{"formula": "C10H15N3O8", "sg": "P1", "xc": "r2SCAN+rVV10", "elastic shear modulus [GPa]": 9.6, "elastic modulus [GPa]": 25.6, "transverse contraction ratio": 0.33, "mass per unit volume [g cm⁻³]": 1.70, "bulk modulus under hydrostatic loading [GPa]": 17.1, "elastic anisotropy (universal index)": 3.6}
{"formula": "Zn2Co3IrS8", "sg": "P-43m", "xc": "DFT (r2SCAN)", "elastic shear modulus [GPa]": 60, "elastic modulus [GPa]": 154}
{"formula": "xenotime yttrium(III) phosphate", "sg": "I4_1/amd", "xc": "r2SCAN+rVV10", "elastic shear modulus [GPa]": 66, "elastic modulus [GPa]": 174}
{"formula": "CaPdIn", "sg": "P-62m", "xc": "DFT (r2SCAN)", "elastic shear modulus [GPa]": 22.1, "elastic modulus [GPa]": 59.8, "transverse contraction ratio": 0.35, "mass per unit volume [g cm⁻³]": 6.42, "bulk modulus under hydrostatic loading [GPa]": 68.4, "elastic anisotropy (universal index)": 1.3}